- Na2LiTaNb2O6 in R3m: r2SCAN meta-GGA average volume per atom 10.7 A^3/atom
- monoclinic FrTlO in C2/m, #12: r²SCAN+rVV10 average volume per atom 28.7 A^3/atom
- orthorhombic InAl2P2N in Imm2, #44: SCAN+rVV10 average volume per atom 18.1 A^3/atom
- orthorhombic Zr4BBr6 in Pbam, #55: r²SCAN+rVV10 average volume per atom 26.2 A^3/atom